DFT results

VNi₁₅Al₄ (space group P4/mmm, tetragonal) by r2SCAN => mean atomic volume 11 Å^3/atom
SrNi₂(PO₄)₂ (space group R3̄, rhombohedral) by r2SCAN+U => in-plane (ab) hole effective mass 4.9 m_e, mh* (∥ c) 16 m_e
tetragonal Pa(110) with a trigonal Ta₂N(0001) overlayer by r2SCAN+rVV10 => work of interfacial separation 4.69 J/m2, shortest nearest-neighbour distance across the interface 3.01 Å, contact potential difference Φ(Ta₂N) − Φ(Pa) 1.21 eV
Sr₂Ni₃RhSb₄ (space group P4̄m2, tetragonal) by r2SCAN => D(EF) with spin-orbit interaction 0.63 per eV per atom
MgFeScO₄ (space group Imma, orthorhombic), calculated at 600 K by r2SCAN+U => lattice thermal conductivity along the a axis within a single 100 nm grain 6.5 W/(m·K), single-grain lattice thermal conductivity κl (b axis, 100 nm grain) 7.9 W/(m·K), c-axis lattice thermal conductivity of a single 100 nm grain 6.5 W/(m·K)
HgTl₂PbCl₄ (space group C2/m, monoclinic), (100) in-plane biaxial strain of -1% by QSGW => calculated band-gap energy 3.6 eV
Ir₂CuZn₃ (space group Cmmm, orthorhombic) by r2SCAN => nearest-neighbour Ir–Zn distance 2.52 Å, nearest-neighbour Cu–Zn distance 2.58 Å
Fe₂N (space group P1̄, triclinic) by r2SCAN => K0 170 GPa; vs measured: Fe2N (ζ, Pbcn): bulk modulus = 162 GPa